DFT results

| Formula | Theory | Hole transport effective mass m*_σ from HSE06 bands [m0] |
|---|---|---|
| B3 beryllium telluride | a thermal average over PBEsol's bands (fitted to HSE06's, with spin-orbit coupling) | 0.370 |